{"compound": "ordered Cs0.6Rb0.4H", "space_group": "C2/m", "method": "r²SCAN+rVV10", "hull distance [meV per atom]": 66, "cohesive energy Ec [eV/atom]": 1.79, "density [g/cc]": 3.26}
{"compound": "PF5", "space_group": "I4/m", "method": "r²SCAN+rVV10", "hull distance [meV per atom]": 131, "cohesive energy Ec [eV/atom]": 4.03, "density [g/cc]": 3.11}
{"compound": "W2MoSe2S4", "space_group": "P-6m2", "method": "r²SCAN+rVV10", "hull distance [meV per atom]": 20, "cohesive energy Ec [eV/atom]": 5.34, "density [g/cc]": 7.10, "energy of formation including the spin-orbit interaction [eV/atom]": -0.825}
{"compound": "C20H20Cl14Hg3N4", "space_group": "P-1", "method": "r²SCAN+rVV10", "hull distance [meV per atom]": 191, "cohesive energy Ec [eV/atom]": 4.24, "density [g/cc]": 2.68, "energy of formation including the spin-orbit interaction [eV/atom]": -0.295}
{"compound": "CuZnF5", "space_group": "P21/c", "method": "DFT (r2SCAN)", "hull distance [meV per atom]": 42, "cohesive energy Ec [eV/atom]": 3.41, "density [g/cc]": 4.61}
{"compound": "KLi2SbS4", "space_group": "I-42m", "method": "DFT (r2SCAN)", "hull distance [meV per atom]": 0.0, "cohesive energy Ec [eV/atom]": 3.33, "density [g/cc]": 2.62, "energy of formation including the spin-orbit interaction [eV/atom]": -1.027}
{"compound": "Ra4SrH10", "space_group": "R-3m", "method": "DFT (r2SCAN)", "hull distance [meV per atom]": 49, "cohesive energy Ec [eV/atom]": 2.58, "density [g/cc]": 5.02, "energy of formation including the spin-orbit interaction [eV/atom]": -0.514}
{"compound": "Ba3BiPu2O9", "space_group": "Cm", "method": "r²SCAN+U", "hull distance [meV per atom]": 19, "density [g/cc]": 8.11}